DFT results

When MoPdSe4 [P21/c] is calculated with PBEsol, the volume of the unit cell (12 atoms) is 227.7 Å³ and the volume per atom is 18.98 Å³.